First-principles data

Within r2SCAN, tetragonal NaNdO2 in I4_1/amd, no. 141 (at 300 K) is found to have a phonon frequency at which cumulative κ_lat reaches 50% of the total of 55 cm⁻¹ and a phonon frequency at which cumulative κ_lat reaches 90% of the total of 219 cm⁻¹. trigonal SrScRuO6 in P312, no. 149 (at 300 K) was studied in r2SCAN, where its phonon frequency at which cumulative κ_lat reaches 50% of the total equals 53 cm⁻¹ and its phonon frequency at which cumulative κ_lat reaches 90% of the total equals 167 cm⁻¹.